## Tl3TmY2S6 (space group C2/m)
r2SCAN+rVV10 results
mean Bader basin volume (Tl): 29.2 Å³
mean Bader basin volume (Tm): 14.4 Å³
mean Bader basin volume (Y): 14.4 Å³
mean Bader basin volume (S): 29.2 Å³

## Nb$_{6}$O$_{13}$ (space group C2/m, monoclinic)
DFT-r2SCAN results
shear modulus: 54.7 GPa
Young's modulus: 149 GPa
Poisson ratio: 0.36
density: 4.90 g/cm³
hydrostatic bulk modulus: 173 GPa
universal anisotropy index: 0.89

## Cs2MnF2Cl4 (space group I4/mmm), (100) surface, 3.4 Å film
DFT-HSE06 results
surface electron affinity: 4.96 eV

## NaTlRhMo2O3(PO4)3 (space group Pmn21)
r2SCAN+U results
net moment: 0.00 μB/atom

## Na$_{2}$ZnSnSe$_{4}$ (space group I-42m, tetragonal), at 4 GPa
DFT-HSE06 results
mean electron mass: 0.42 m_e

## TiMn$_{2}$B$_{4}$ (space group Immm, orthorhombic)
DFT-PBEsol results
calculated band gap: 0.00 eV

## MgHgS$_{2}$ (space group P3m1, trigonal), Mg$_{\mathrm{Hg}}$, in the growth that favours it most
r2SCAN with HSE06 band edges results
formation energy with Fermi level at valence band top (charge +2): 0.11 eV
formation energy with Fermi level at valence band top (charge 0): -0.10 eV

## LiV$_{3}$O$_{6}$ (space group R3, rhombohedral)
DFT-r2SCAN results
energy of formation: -2.61 eV/atom

## TiAu (space group P4/mmm, tetragonal)
DFT-r2SCAN results
unscreened plasma energy of free electrons: 5.91 eV
least unscreened plasma energy over polarisations: 5.32 eV
lowest plasmon: 11.92 eV
plasmonic quality −ε1/ε2 at 633 nm: 0.07
sunlight absorbed by an opaque piece: 40 %
daylight through a 10 nm film: 29 %

## Ga$_{3}$AlN$_{4}$ (space group Cm, monoclinic), CB electrons
HSE06 with spin–orbit coupling results
Seebeck coefficient at 900 K (doping 1e+18 per cm³): -451 μV/K
Seebeck coefficient at 900 K (doping 1e+19 per cm³): -258 μV/K
Seebeck coefficient at 900 K (doping 1e+20 per cm³): -98 μV/K

## Mn7Pd9 (space group I4/mmm), dilute Ru solute
DFT-r2SCAN results
remark: it replaces Pd
heat of solution at saturation: 1.03 eV
change of volume: -1.6 Å³ per solute atom
solute moment: -1.7 μB

## Ga$_{2}$GeO$_{5}$ (space group Cmcm, orthorhombic), holes
HSE06 with spin–orbit coupling results
Seebeck coefficient at 600 K (doping 1e+18 per cm³): 747 μV/K
Seebeck coefficient at 600 K (doping 1e+19 per cm³): 549 μV/K
Seebeck coefficient at 600 K (doping 1e+20 per cm³): 352 μV/K
Seebeck coefficient at 600 K (doping 1e+21 per cm³): 171 μV/K

## Na$_{3}$V(BO$_{3}$)(PO$_{4}$) (space group P2$_{1}$/m, monoclinic)
r2SCAN+U results
energy above hull: 20 meV/atom
density: 3.01 g/cm³

## Ca$_{6}$AuIn$_{2}$ (space group P4$_{2}$/mnm, tetragonal)
DFT-r2SCAN results
shear modulus: 21.0 GPa
Young's modulus: 51.5 GPa
Poisson ratio: 0.23
density: 3.95 g/cm³
hydrostatic bulk modulus: 31.4 GPa
universal anisotropy index: 0.17

## ZrGeSe3S (space group Cmc21, orthorhombic)
r2SCAN with spin–orbit coupling results
remark: The undoped crystal's own electrons and holes change the coefficient by 10 μV/K or more up to 10¹⁸ per cm³ at 900 K, and the second set's often at heavier doping and lower temperature too. Those values hang on the gap, and on giving electrons and holes the same relaxation time. r2SCAN usually makes a gap too narrow. HSE06 gives these bands a gap of 1.24 eV
undoped conductivity over relaxation time (600 K): 0.0011 ×10¹⁸ per Ω m s
undoped conductivity over relaxation time (900 K): 0.035 ×10¹⁸ per Ω m s

## Sc$_{6}$ZrSe$_{8}$ (space group Fm-3m, cubic)
DFT-HSE06 results
calculated band gap: 0.00 eV